compound & symmetry & functional & unit cell volume (6 atoms) [Å³] & volume per atom [Å³] \\
\hline
Tl₃Pd₂Y & P6/mmm, No. 191 & DFT (r2SCAN) & 136.5 & 22.76 \\